| Compound | Symmetry | Theory | Result |
|---|---|---|---|
| FeInIrZr | F$\bar{4}$3m | PET-OMat-S (machine-learned potential) | cell volume (Z = 4) 265.7 Å³ |
| ThBi | Pm-3m | r²SCAN | unit cell volume 61.82 Å³; number of atoms in the cell 2; volume per atom 30.91 Å³ |
| titanium(IV) oxide-II | - | PET-MAD-S 1.6+D3(BJ) (machine-learned potential) | volume of the unit cell 121.6 Å³; number of formula units Z 4 |
| lutetium scandium oxide | P6$_{3}$cm | r²SCAN0 | unit cell volume 384.6 Å³; number of formula units Z 6 |
| Be$_{6}$CuNi | P$\bar{6}$m2 | GGA-PBE | unit-cell volume (8 atoms) 69.52 Å³ |
| ordered Hg$_{0.5}$Zn$_{0.5}$Te | R3m | AM05 | cell volume V (hexagonal axes) 758.4 Å³; number of atoms in the cell 24; volume per atom 31.60 Å³ |
| MgPb$_{2}$Se$_{3}$ | Immm | HSE | unit-cell volume (12 atoms) 317.9 Å³ |
| Co$_{2}$CrZn | Fm$\bar{3}$m | TM | cell volume V (Z = 4) 177.4 Å³ |